First-principles data

r²SCAN + spin-orbit coupling predicts that Ba2Mg2Sb3 (C2/m) (remark: The undoped crystal's own electrons and holes change the coefficient by 10 μV/K or more up to 10¹⁸ per cm³ at 600 K and up to 10¹⁹ at 900 K, and the second set's often at heavier doping and lower temperature too. Those values hang on the gap, and on giving electrons and holes the same relaxation time. r2SCAN usually makes a gap too narrow. HSE06 gives these bands a gap of 0.68 eV) has a undoped carriers of each sign (300 K) of 3.7e+15 per cm³, a undoped carriers of each sign (600 K) of 9.6e+17 per cm³ and a undoped carriers of each sign (900 K) of 7.9e+18 per cm³. HSE06 + spin-orbit coupling gives Ga2Te2Se (Cc) a undoped carriers of each sign (900 K) of 1.4e+15 per cm³. r²SCAN + spin-orbit coupling gives Ca2BiF (No. 14) (remark: The undoped crystal's own electrons and holes change the coefficient by 10 μV/K or more up to 10¹⁸ per cm³ at 900 K, and the second set's often at heavier doping and lower temperature too. Those values hang on the gap, and on giving electrons and holes the same relaxation time. r2SCAN usually makes a gap too narrow) a undoped carriers of each sign (600 K) of 1.6e+15 per cm³ and a undoped carriers of each sign (900 K) of 1.2e+17 per cm³. r²SCAN + spin-orbit coupling predicts that half-Heusler YNiSb (remark: The undoped crystal's own electrons and holes change the coefficient by 10 μV/K or more up to 10¹⁹ per cm³ at 600 K and up to 10²⁰ at 900 K, and the second set's often at heavier doping and lower temperature too. Those values hang on the gap, and on giving electrons and holes the same relaxation time. HSE06 gives these bands a gap of 0.39 eV) has a undoped carriers of each sign (300 K) of 3.6e+16 per cm³, a undoped carriers of each sign (600 K) of 3.4e+18 per cm³ and a undoped carriers of each sign (900 K) of 2.1e+19 per cm³. r²SCAN + spin-orbit coupling gives Se2S (No. 5) a undoped carriers of each sign (900 K) of 2.9e+16 per cm³. r²SCAN + spin-orbit coupling predicts that MgCd3Te4 (No. 38) has a undoped carriers of each sign (900 K) of 5.5e+15 per cm³. HSE06 + spin-orbit coupling predicts that RuBi4I2 (No. 87) has a undoped carriers of each sign (600 K) of 9e+16 per cm³ and a undoped carriers of each sign (900 K) of 2.4e+18 per cm³. r²SCAN + spin-orbit coupling predicts that Sn5SeS4 (No. 12) (remark: The undoped crystal's own electrons and holes change the coefficient by 10 μV/K or more up to 10¹⁹ per cm³ at 300 K, up to 10²⁰ at 600 K and up to 10²⁰ at 900 K, and the second set's often at heavier doping and lower temperature too. Those values, of which some even have their sign reversed, hang on the gap, and on giving electrons and holes the same relaxation time. r2SCAN usually makes a gap too narrow. HSE06 gives these bands a gap of 0.13 eV) has a undoped carriers of each sign (300 K) of 1.3e+18 per cm³, a undoped carriers of each sign (600 K) of 1.4e+19 per cm³ and a undoped carriers of each sign (900 K) of 4.2e+19 per cm³.